Computed values

La2BiTe (R-3m), Br substituting for Te, 1 in 7
functional: HSE06
substitutional energy: 0.76 eV

triclinic Br1 Cu1 I3 In1 (P1), Ga_In center, 1 in 5
functional: r2SCAN+SOC
remark: doubtful: it includes the strain energy of another functional's geometry
substitutional energy: 0.15 eV